Calculated properties

Crystal	Space group	System	Functional	Remark	Result
RbTlRuBr6	P312	-	r2SCAN+rVV10	-	computed smallest direct gap 0.81 eV; computed band gap in the presence of spin-orbit coupling 0.66 eV
MnF2	Pbcn	at 300 K	r2SCAN+U	-	wavenumber below which vibrational modes carry 50% of the heat current 66 cm-1; wavenumber below which vibrational modes carry 90% of the heat current 217 cm-1
Mg1 Mn1 Sn1	P4/nmm, #129	collinear AFM, moments changing sign from one (110) plane to the next	PBEsol	-	net spin moment 0.00 μB/atom
Ge1 Hf1 Zn2	P4/mmm, #123	-	r2SCAN	-	Re(ε) at 633 nm 4.3; Im(ε) at 633 nm 21
Co4 Fe1 Pt3	Immm, #71	-	r2SCAN	-	plasma frequency 5.14 eV; square root of the mean-square Fermi velocity 4.59 ×10⁵ m/s; ρ0λ product 11.4 ×10⁻¹⁶ Ω m²; ωp,min 4.67 eV; maximum Drude plasma frequency 5.58 eV; ρλ along the most favorable axis 9.56 ×10⁻¹⁶ Ω m²
Ni3VS4	P-43m	-	r2SCAN	-	average QTAIM charge of Ni 0.52 e; average QTAIM charge of V 1.40 e; average QTAIM charge of S -0.74 e
famatinite-type Cu3SbSe4	-	isolated Al solute atom	r2SCAN	it replaces Sb	ΔH_soln (at solute saturation) -0.15 eV; solute relaxation volume -16.2 Å³ per solute atom
K2 Pt1 S2	Immm, #71	-	r2SCAN	-	u_rms(S) along a at 298 K 0.090 angstrom; rms displacement u_rms of S along [010] at T = 298 K 0.096 angstrom; u_rms of S along c at 298 K 0.131 angstrom